tetragonal Y5Ir4Si10 in P4/mbm
functional: r²SCAN
ΔE_hull: 26 meV per atom
cohesion energy: 5.99 eV atom⁻¹
DOS at the Fermi level: 0.36 per eV per atom
Sommerfeld constant without mass enhancement: 16.0 mJ/(mol K²)
density ρ: 7.32 g/cm³
formation energy with SOC: -0.941 eV atom⁻¹

rhombohedral AgZn5Ga4 in R-3m
functional: r²SCAN
ΔE_hull: 81 meV per atom
cohesion energy: 2.10 eV atom⁻¹
DOS at the Fermi level: 0.25 per eV per atom
Sommerfeld constant without mass enhancement: 6.0 mJ/(mol K²)
density ρ: 7.41 g/cm³